[DFT-r2SCAN] scandium nitride Sc6N5 (C2/m), (10-1) slab: work function = 2.50 eV
[DFT-r2SCAN] Ba3W2O9 (R-3c), self-trapped hole: trapping energy = 0.82 eV, level above valence band = 2.22 eV, distortion energy = 1.40 eV
[DFT-r2SCAN] Be2Mn2Al3Rh5Se16 (P2): bulk modulus = 86 GPa
[r2SCAN+rVV10 shifted to the HSE06 gap] rubidium chloride RbCl5 (Cm): refractive index at long wavelengths = 1.86, electronic permittivity = 3.46, refractive index at 589 nm = 1.94, birefringence at long wavelengths = 0.623, birefringence at 589 nm = 0.747, Abbe number = 14
[r2SCAN+rVV10] GeSiF6 (Fmmm) (remark: has imaginary modes; without LO-TO splitting): highest zone-center phonon frequency = 733 cm-1
[r2SCAN+rVV10] MgS (100)/4H SiC (11-20) interface: work of separation = 2.06 J/m², shortest distance across = 2.15 Å, interface dipole = -2.07 eV
[DFT-r2SCAN] Ca4Ni2Zn3 (C2/m): states at the Fermi level per eV per atom of its element (Ca 3d) = 0.48, states at the Fermi level per eV per atom of its element (Ni 3d) = 0.35, states at the Fermi level per eV per atom of its element (Zn 3d) = 0.008
[PBEsol+DMFT at 600 K] ilmenite-type manganese titanate: magnetic ions' share of the states at the poorer edge of the gap by DMFT, taken as 0 if there is no gap or a wide band sets it = 1 %
[DFT (LDA)] Ru-Rh-Ag compound RuRh2Ag (P4/mmm): calculated band gap = 0.00 eV
[DFT-r2SCAN] Mg-Zr-Cu-Zn compound MgZrCuZn (F-43m): lowest optical phonon at the zone centre (negative if imaginary) = 124.0 cm⁻¹
[DFT-r2SCAN] Li6Nb2O7 (P-1), (212) surface, ending in Li over LiNbO, from the bulk band edges: surface electron affinity = 2.21 eV
[DFT-r2SCAN] PbAlIO6 (P312), at 300 K: frequency below which heat is carried (50%) = 89 cm-1, frequency below which heat is carried (90%) = 288 cm-1
[DFT-r2SCAN] Sc4Mg3Au (P4/mmm): interband ε2 (3 eV) = 7.2, interband ε2 (5 eV) = 8.3
[DFT-r2SCAN] gold silver sulfide AuAgS4 (P2/c): calculated smallest direct gap = 1.010 eV
[r2SCAN with HSE06's shift] 81.7ZrO2·18.3Y2O3 glass (remark: a learned potential made the glass): calculated Tauc gap = 5.076 eV, refractive index at 633 nm = 2.124
[TASK] magnesium aluminate (P2/c): calculated excess of the least direct gap over the band gap in TASK = 0.00 eV
[r2SCAN with HSE06 band edges] Zr3O3N2 (Cm), O self-interstitial, defect formation energy minimized over growth conditions (remark: further charges may be stable): formation energy with Fermi level in mid gap = 2.93 eV
[DFT-r2SCAN] zirconium vanadium germanide ZrVGe (I4/mmm): net magnetic moment = 0.00 μB/atom
[DFT-HSE06] 1:2 ordered perovskite barium calcium niobate, (0001) slab, outermost layer half a plane of Ca, subsurface Ba, from the bulk band edges: surface electron affinity = -0.52 eV
[DFT-PBEsol] zirconium indium carbide Zr2InC (R-3m): elastic constant C13 = 65.05 GPa, elastic constant C33 = 226.6 GPa, elastic constant C44 = 70.21 GPa, Drude plasma energy (mean over directions) = 3.863 eV, Drude plasma energy (in the basal plane) = 4.415 eV, Drude plasma energy (along c) = 2.405 eV
[DFT-r2SCAN] L12 HoAl3, (111) slab, outermost layer HoAl3, subsurface HoAl3: outer atoms move out from slab middle (Ho) = 0.01 Å, outer atoms move out from slab middle (Al) = 0.08 Å
[r2SCAN with HSE06 band edges] YAG (Y3Al5O12) (Ia-3d), Mg on Y's site (remark: further charges may be stable): emission width at 300 K (electron capture at charge 0) = 0.76 eV
[r2SCAN with HSE06 band edges] tetragonal scheelite BiVO4 (I41/a), O vacancy (remark: further charges may be stable): emission width at 300 K (hole capture at charge +1) = 0.65 eV
[DFT-r2SCAN] Mg2Pd3Au2 (C2/m): plasma frequency = 5.85 eV, rms Fermi velocity = 7.78 ×10⁵ m/s, resistivity times mean free path = 11.7 ×10⁻¹⁶ Ω m², lowest plasma frequency = 5.34 eV, highest plasma frequency = 6.10 eV, resistivity times mean free path along best axis = 10.5 ×10⁻¹⁶ Ω m²